DFT results

LAK run on Ti2PtNiSi2 (R3m), +2.4% strain applied along the [11-20] axis finished: E(ε) − E(0) = 6.180 meV atom⁻¹, applied uniaxial stress (σ > 0 for tension) = 5.139 GPa
MACE-MPA-0 (machine-learned potential) run on TaMo3 (Immm), [010]–[001] shear strain: +3% finished: E(ε) − E(0) = 7.716 meV atom⁻¹, τ_shear = 5.015 GPa
rigid-ion Morse (force field) run on Sr4Zr3O10 (I4/mmm), +2% strain applied along the [110] axis finished: E(ε) − E(0) = 3.448 meV atom⁻¹, applied uniaxial stress (σ > 0 for tension) = 3.697 GPa
MEAM (force field) run on Co7Pd (P-6m2), +0.5% biaxial strain in the (10-10) plane finished: E(ε) − E(0) = 0.757 meV atom⁻¹, ⟨σ∥⟩ (tension positive) = 2.039 GPa